Simulation summary

Task: estimate the optB88-vdW result for CdSnAsP (Cc).
Answer: cell volume (Z = 4) 451.7 Å³ and volume per atom 28.23 Å³

Task: estimate the PET-MAD (a learned potential that was trained on r2SCAN), at its own relaxed structure and not DFT's result for AlB2-type magnesium diboride.
Answer: volume of the unit cell (3 atoms) 28.11 Å³ and volume per atom 9.370 Å³